Simulation summary

PET-MAD corrected by r²SCAN+rVV10, by thermodynamic integration predicts that Mg3Cl5F (P31m) has a melting point of 674 K, a heat of fusion by a potential corrected by DFT of 76.5 kJ/mol and a change of volume on melting by a potential corrected by DFT of 7.9 %.

PET-MAD corrected by r²SCAN, by thermodynamic integration predicts that Nb2Si4Zr3 (P4_12_12, #92) has a melting point of 2433 K, a heat of fusion by a potential corrected by DFT of 435.6 kJ/mol and a change of volume on melting by a potential corrected by DFT of 7.6 %.

PET-OMat corrected by r²SCAN, by thermodynamic integration gives MgNiSb2Sc (R3m, #160) a melting point of 1215 K, a heat of fusion by a potential corrected by DFT of 108.5 kJ/mol and a change of volume on melting by a potential corrected by DFT of 3.6 %.